First-principles data

Q: What does r2SCAN+rVV10 give for NaCuMn2O6 (P63/mcm) (remark: the magnetic order is undecided)?
A: The total spin moment per formula unit is 0.00 μB.

Task: estimate the HSE06 result for K2MnI3Cl3 (Fmm2) (remark: another spin order may be lower).
Answer: magnetic moment per formula unit 3.00 μB

Task: estimate the HSE06 result for IrCoPtAl (P4mm) (remark: another spin order may be lower).
Answer: M_tot 2.52 μB per formula unit

Task: estimate the r²SCAN result for HfNF (I4/mmm).
Answer: total magnetic moment 0.00 μB/formula unit

Task: estimate the r2SCAN+rVV10 result for BeC2O4 (I4/mcm).
Answer: net moment per formula unit 0.00 μB

Task: estimate the GGA-PBE result for Y2FeAl3 (R-3m).
Answer: magnetic moment 2.03 μB/formula unit

Q: What does GGA-PBE give for orthorhombic VIr?
A: The total spin moment per formula unit is 0.00 μB.

Q: What does GGA-PBE give for CsAlF4 (C2/c)?
A: The net magnetic moment is 0.00 μB per formula unit.

Task: estimate the r²SCAN result for Y4FeGa12 (Im-3m).
Answer: magnetic moment per formula unit 1.90 μB

Q: What does r2SCAN+rVV10 give for InGaSe (I4/mmm)?
A: The magnetic moment per formula unit is 0.00 μB.

Q: What does r²SCAN give for CoAg (P-6m2) (remark: another spin order may be lower)?
A: The net magnetic moment is 1.86 μB/formula unit.

Q: What does GGA-PBEsol give for Hf2WTiO8 (C222) (remark: another spin order may be lower)?
A: The total magnetic moment per formula unit is 1.52 μB.